lead hydroxybromide (Pb(OH)Br) (space group P6₃mc)
functional: DFT (r2SCAN)
total magnetic moment: 0.00 μB per formula unit

SrSc₂Se₄ (space group P2/m)
functional: r2SCAN+rVV10
total magnetic moment: 0.00 μB per formula unit

BaAl₂ (space group Imma)
functional: DFT (r2SCAN)
total magnetic moment: 0.00 μB per formula unit

Eu12Co6In (space group Im-3)
functional: PBE+U
remark: another spin order may be lower
total magnetic moment: 81.93 μB per formula unit

Sc₄Ta₄SiC₆ (space group P2/m)
functional: DFT (r2SCAN)
total magnetic moment: 0.00 μB per formula unit

Na₂ZnGeS₄ (space group Pc)
functional: r2SCAN+rVV10
total magnetic moment: 0.00 μB per formula unit

KAgNpTe3 (space group Cmcm)
functional: r2SCAN+rVV10
total magnetic moment: 0.00 μB per formula unit

TlCaI₃ (space group R3c)
functional: vdW-DF-cx
total magnetic moment: 0.00 μB per formula unit

CsNdSe₂ (space group R-3m)
functional: r2SCAN0
remark: other calculations of this phase find no net moment
total magnetic moment: 3.0 μB per formula unit

AgCrF4 (space group P2/c)
functional: DFT (r2SCAN)
remark: another spin order may be lower
total magnetic moment: 3.0 μB per formula unit

LaPd₂Ge₂ (space group I4/mmm)
functional: DFT (r2SCAN)
total magnetic moment: 0.00 μB per formula unit

Zn₄Ni₅Te₃O₁₈ (space group P3)
functional: r2SCAN+U
remark: the magnetic order is undecided
total magnetic moment: 2.00 μB per formula unit